DFT results

BCV2 (Amm2) was studied in r²SCAN+SOC, where its cell volume V equals 68.44 Å³, its number of atoms in the cell equals 8 and its volume per atom equals 8.555 Å³.
LaPd2Sc (P4/mmm) was studied in DFT-PBEsol, where its cell volume V equals 81.02 Å³ and its number of formula units Z equals 1.
As3GaIn5Sb3 (Cm) was studied in AM05, where its cell volume V (24 atoms) equals 744.6 Å³.
Within r²SCAN+rVV10, YCuS2 (P21/c) is found to have a cell volume V of 293.4 Å³ and a number of atoms in the cell of 16.
Al2O5Sn (Cmcm) was studied in rigid-ion Morse (force field), where its cell volume V (32 atoms) equals 345.3 Å³ and its volume per atom equals 10.79 Å³.
Within PET-OMat-S (machine-learned potential), ZrTiAg (I4mm) is found to have a cell volume V of 116.5 Å³, a number of atoms in the cell of 6 and a volume per atom of 19.42 Å³.
Within DFT (r2SCAN), AgAl2Cu2Ir (Fmm2) is found to have a cell volume V of 354.1 Å³ and a number of atoms in the cell of 24.
KRbS3 (Cmc21) was studied in MACE-MPA-0+D3(BJ) (machine-learned potential), where its cell volume V equals 571.4 Å³ and its number of formula units Z equals 4.
KRb3S2 (P-4m2) was studied in hybrid DFT (HSE06), where its cell volume V equals 228.5 Å³, its number of formula units Z equals 1 and its volume per atom equals 38.08 Å³.
Within DFT (r2SCAN), MnPd6Ta (P-6m2) is found to have a cell volume V of 120.2 Å³ and a number of atoms in the cell of 8.
Li2MnV3O8 (R3m) was studied in DFT-PBEsol, where its cell volume V (hexagonal axes) equals 414.9 Å³, its number of formula units Z equals 3 and its volume per atom equals 9.877 Å³.
HfSSnTe3 (Pm) was studied in DFT (LDA), where its cell volume V equals 170.3 Å³, its number of formula units Z equals 1 and its volume per atom equals 28.38 Å³.
Within r²SCAN+rVV10, C10H10N4O2S2 (P-1) is found to have a cell volume V (56 atoms) of 589.1 Å³ and a volume per atom of 10.52 Å³.
Within hybrid DFT (HSE06), Sr3Ga2O6 (R-3c) is found to have a cell volume V (hexagonal axes, 66 atoms) of 1037 Å³.
BiLa3Se2 (P-3m1) was studied in DFT (r2SCAN), where its cell volume V (Z = 1) equals 186.5 Å³.
Within DFT-PBEsol, Ir4PdPt3 (I4/mmm) is found to have a cell volume V of 231.3 Å³ and a number of atoms in the cell of 16.
CdCl4Zn (P2/m) was studied in r²SCAN+rVV10, where its cell volume V equals 295.0 Å³, its number of formula units Z equals 2 and its volume per atom equals 24.58 Å³.
Within rSCAN, Al4P3As (P3m1) is found to have a cell volume V of 168.6 Å³ and a number of formula units Z of 1.
MgHgZn3S5 (R3m) was studied in DFT (LDA), where its cell volume V (hexagonal axes) equals 615.6 Å³ and its number of formula units Z equals 3.
KBi2 (Fd-3m) was studied in DFT-PBE, where its cell volume V (Z = 8) equals 890.2 Å³ and its volume per atom equals 37.09 Å³.
CuLa2PS5 (Ima2) was studied in DFT (r2SCAN), where its cell volume V equals 754.6 Å³ and its number of formula units Z equals 4.
Within EAM (force field), FePt6Ag (P4/mmm) is found to have a cell volume V (Z = 1) of 115.9 Å³.
Within PET-OMAD-S (machine-learned potential), AuCu3 (Pmm2) is found to have a cell volume V (4 atoms) of 51.72 Å³.
Pb4Hg2Se4TeS (Cm) was studied in DFT-PBEsol, where its cell volume V equals 789.7 Å³, its number of atoms in the cell equals 24 and its volume per atom equals 32.91 Å³.
Al2F8Mg (C2/m) was studied in vdW-DF2, where its cell volume V (22 atoms) equals 325.2 Å³.
Within r²SCAN+rVV10, C6H9ClINO (P21/c) is found to have a cell volume V of 856.5 Å³, a number of formula units Z of 4 and a volume per atom of 11.27 Å³.
wurtzite beryllium selenide was studied in DFT (r2SCAN), where its cell volume V (Z = 2) equals 69.07 Å³ and its volume per atom equals 17.27 Å³.
Within PBE+D3(BJ), In3SSeTe (Cm) is found to have a cell volume V (24 atoms) of 732.9 Å³.
Within SevenNet-l3i5 (machine-learned potential), BaInO6SrTa (F-43m) is found to have a cell volume V (40 atoms) of 578.2 Å³ and a volume per atom of 14.46 Å³.
NbRhSi (F-43m) was studied in DFT (r2SCAN), where its cell volume V (Z = 4) equals 202.9 Å³.
Within HISS, AsCePd (P63/mmc) is found to have a cell volume V (6 atoms) of 130.5 Å³ and a volume per atom of 21.76 Å³.
MnU2 (P6/mmm) was studied in PET-OMat-S (machine-learned potential), where its cell volume V equals 49.49 Å³, its number of formula units Z equals 1 and its volume per atom equals 16.50 Å³.